First-principles data

Within BEEF-vdW, CoPd2Ni9 [P4/mmm, no. 123] is found to have a DOS within ~0.4 eV of E_F of 1.403 states/eV per atom, a near-E_F spin polarization of -69.18 % and a largest local spin magnetic moment μ_spin of 1.820 Bohr magnetons.
Within AMSET without the carriers' screening of phonons (r2SCAN's bands fitted to HSE06's, with spin-orbit coupling), Cs2Cd2S3 [C2/m] is found to have a POP share of the total hole scattering rate at 900 K (pure crystal) of 95 %, a ratio of the maximum p-type power factor along the best axis to the worst-axis power factor at the same carrier concentration (AMSET, 900 K) of 9.3, an AMSET best-axis power factor S²σ at optimal hole doping at 900 K of 3.1 μW/(cm K²), a p-type conductivity at p = 10¹⁹ cm⁻³ and 900 K (AMSET) of 1 S/cm and an AMSET carrier mobility at a p-type doping level of 10¹⁹ cm⁻³ and T = 900 K of 0.0 cm2/V·s.
Within PBEsol+D3(BJ), C5H6N2O4 [P-1, no. 2] (at 1.5 GPa) (remark: doubtful) is found to have a CBM effective mass of 2.89 m0.
Dy3NiAlS7 [P6_3, no. 173] (at 300 K) was studied in r2SCAN, where its lattice thermal conductivity along the a axis equals 1.4 W/(m·K), its κ_lat (b axis) equals 1.4 W/(m·K) and its κ_L along c equals 2.5 W/(m·K).
Within PET-MAD-S 1.6+D3(BJ) (machine-learned potential), K2S2O5 [P2_1/m, no. 11] (-2.25% biaxial strain in the (001) plane) is found to have a minimum optical phonon frequency ω_min at the Γ point (imaginary modes negative) of 48.89 cm-1.
Within r2SCAN shifted to the HSE06 gap, AmAt2·2H2O [C2/c, no. 15] is found to have a calculated optical absorption onset relative to E_g of 1.15 eV, a direct absorption onset at α = 10 μm⁻¹ of 3.38 eV, a 589 nm absorption coefficient due to k-conserving transitions of 0.14 per μm and an ideal solar cell efficiency for a 0.5 μm thick absorber with direct absorption only of 6.8 %.
Within r2SCAN+rVV10, BPBr6 [Pnma] is found to have a n(B 2p) per atom summed over filled states of 2.3, a n(P 3p) per atom summed over filled states of 2.7, a n(Br 4p) per atom summed over filled states of 5.2 and a normalized first moment of the occupied Br 4p projected density of states about the VBM of -1.93 eV.
Within PBEsol, Rh8Ni [I4/mmm, no. 139] (at 4 GPa) is found to have a volume per atom of 13.0 Å³ per atom.
YPtGa5Ge [P4mm, no. 99] (element: Y) was studied in a learned potential, harmonic, on a structure that the potential relaxed and DFT didn't, where its frequency of the softest zone-centre optic mode with a machine-learning interatomic potential (negative when imaginary) equals 11 cm-1, its highest zone-centre mode wavenumber from an ML force field neglecting LO/TO splitting equals 274 cm-1, its lowest vibrational wavenumber among modes that double the unit cell (machine-learned force field, negative when imaginary) equals -25 cm-1, its wavenumber of the largest imaginary mode from a machine-learned force field (written as negative, 0 if absent) equals -25 cm-1 and its highest phonon wavenumber calculated with a machine-learning force field equals 274 cm-1.
CoPd4Au [Pmmm, no. 47] was studied in r2SCAN, where its electric field gradient (EFG) V_zz at cobalt nuclei equals -3.38 ×10²¹ V/m², its Co NQCC (absolute value) equals 34.3 MHz and its Co NQR frequency ν_NQR (highest line) equals 7.18 MHz.
Within r2SCAN+rVV10, C3H8CuN2O4 [P2_1/c, no. 14] is found to have an n-type DOS effective mass of 18 m0, an effective DOS N_c (T = 300 K) of 1.9e+21 per cm³, a ΔE to next CB (same spin) of 0.00 eV, a hole eff. mass of 20 m0, a hole mass m_h along the layers of 29 m0 and a hole density-of-states effective mass of 13 m0.
Within PBEsol, anatase-type ZrO2 is found to have an elastic tensor component C44 of 16.19 GPa, a Poisson's ratio (Hill) of 0.406, a v_L (polycrystal) of 6.968 km/s, a shear sound speed (polycrystalline) of 2.771 km/s and an elastic-constant Debye temperature T_D of 385.8 K. Measurements on ZrO2 (phase not stated) find a Poisson's ratio of 0.31 (ceramic, sintered), a longitudinal speed of sound of 7020 m/s, or 7.02 km/s (ceramic, sample density 5.70 g/cm3) and a transverse speed of sound of 3660 m/s (ceramic, sample density 5.70 g/cm3).
Mg4La4Li3CdIn4 [P-43m, no. 215] was studied in PBEsol, where its volume per atom equals 24.7 Å³ per atom.
Within r2SCAN, Na2UZrN4 [P2/m, no. 10] is found to have a calculated minimum direct band gap with spin-orbit coupling of 1.20 eV.
BaIr5B3 [C2, no. 5] was studied in r2SCAN, where its ρ_calc equals 13.67 g/cm³, its energy relative to the most stable decomposition products equals 15 meV/atom, its E_coh equals 6.64 eV/atom and its electronic DOS g(E_F) equals 0.32 per eV per atom.
N replacing O (NO) in La3YO6 [R-3, no. 148] (site 18f at 0.03 0.21 0.41, in the growth that favours it most) was studied in r2SCAN with HSE06 band edges, where its charge-state +2 formation energy (E_F at the VB maximum) equals -1.24 eV, its charge-state +1 formation energy (E_F at the VB maximum) equals 0.52 eV, its charge-state 0 formation energy (E_F at the VB maximum) equals 1.91 eV and its charge-state -1 formation energy (E_F at the VB maximum) equals 4.18 eV.
Within r2SCAN+U, Fe2(SeO3)3 [P6_3/m, no. 176] (at 300 K) is found to have a lattice contribution to the thermal conductivity of 3.2 W/(m·K), a κ_lat without phonon-isotope scattering of 3.2 W/(m·K), a lattice contribution to the thermal conductivity with 100 nm grains of 2.2 W/(m·K), a thermal diffusivity of the lattice of 1.4 mm²/s, a C_V of 2.19 MJ/(m³ K) and a specific-heat-weighted anharmonic phonon linewidth in percent of frequency of 3.0.
UNiB4 [I4/mmm, no. 139] was studied in r2SCAN, where its DOS at E_F with SOC equals 0.54 per eV per atom.
Ba2Al3 [C2/c, no. 15] was studied in r2SCAN, where its nearest-neighbour Al–Al distance equals 2.70 Å and its Ba–Al nearest-neighbor distance equals 3.50 Å.
SrHgI2 [R-3m, no. 166] was studied in r2SCAN with spin–orbit coupling, where its spin-orbit-induced spin splitting in the valence band equals 0.00 meV, its valence-band spin-splitting coefficient α equals 0.00 eV Å, its spin splitting of the conduction band equals 0.00 meV and its spin-splitting coefficient α for conduction electrons equals 0.00 eV Å.
Within r2SCAN, LiBeSb [P63mc] is found to have a n(Sb 5s) per atom summed over filled states of 1.3, a normalized first moment of the occupied Sb 5s projected density of states about the VBM of -10.13 eV, a n(Sb 5p) per atom summed over filled states of 3.7 and a normalized first moment of the occupied Sb 5p projected density of states about the VBM of -3.41 eV.
Within HSE06, a C–N defect pair (C_Si–N_i) in 4H-SiC (remark: C_Si–N_i(0) can rearrange into a lower defect; C_Si–N_i can rearrange into a lower defect; N_i can rearrange into a lower defect) is found to have a binding energy E_b (> 0 is attractive) for C_Si (q = 0) + N_i (q = 0) ⇌ (C_Si–N_i) (q = 0) of 1.86 eV.
Within HSE06, C15H17FN2O2 [P-1, no. 2] is found to have a calculated energy band gap of 4.05 eV.
Within r2SCAN, Mg2Rh3Al9 [C2/c, no. 15] is found to have a density of states at the Fermi level of 0.32 per eV per atom.
Within HSE06, orthorhombic ZnSiN2 is found to have a valence-band N_v*K* at the HSE06 level of 4.5, a HSE06 hole effective mass along the lightest direction of 0.58 m0, a HSE06 hole effective mass along the heaviest direction of 4.06 m0, a smallest HSE06-calculated vertical energy distance from the hole band to the next band near the VB edge of 0.00 eV, an assured hole complexity factor calculated with the HSE06 hybrid functional of 4.0 and an assured hole density-of-states effective mass (HSE06) of 3.03 m0.
Within r2SCAN, Mg2Pt3In2 [R-3m] is found to have a L* of 82, an a* coordinate in CIELAB color space of 0.00, a CIELAB b* of 9 and a C*_ab of 9.
BaNi2P4 [Immm, no. 71] was studied in r2SCAN, where its 1D u_rms(Ba) at 0 K equals 0.039 Å, its 1D u_rms(Ni) at 0 K equals 0.042 Å and its 1D u_rms(P) at 0 K equals 0.047 Å.
Within r2SCAN+U, K2CuCl4 [P4_2/mnm, no. 136] is found to have a maximum altermagnetic spin splitting of 0.09 eV, an average altermagnetic spin splitting of 0.020 eV and an energy of the lowest non-altermagnetic order relative to the lowest altermagnetic order of 2.1 meV per magnetic atom.
Within r2SCAN+U, Tl2NiSnO6 [C2] is found to have a calculated energy band gap of 0.28 eV.
Within dielectric-dependent PBE0, a-Hf0.5Si0.5O1.22N0.52/Si (remark: a learned potential made the glass; this method failed its lab check) is found to have a calculated insulator band gap of 5.489 eV.
Within r2SCAN+rVV10, Bi4CdS7 [Cm] is found to have a Cd–S nearest-neighbor distance of 2.56 Å and a Bi–S nearest-neighbor distance of 2.64 Å.
Within r2SCAN, LaPd2SnP [P4/nmm, no. 129] is found to have a volume-specific absorption cross-section σ_abs/V of a small sphere in H₂O (400–700 nm) of 17 μm²/μm³ and a volume-specific absorption cross-section σ_abs/V of a small sphere in H₂O (700–1350 nm) of 8.1 μm²/μm³.